{"compound": "SrLa3Al2", "space_group": "Pmc21", "method": "r²SCAN", "unscreened plasma energy of free electrons [eV]": 1.92, "least unscreened plasma energy over polarisations [eV]": 1.71, "lowest plasmon [eV]": 11.40, "plasmonic quality −ε1/ε2 at 633 nm": 0.17, "sunlight absorbed by an opaque piece [%]": 41, "daylight through a 10 nm film [%]": 22}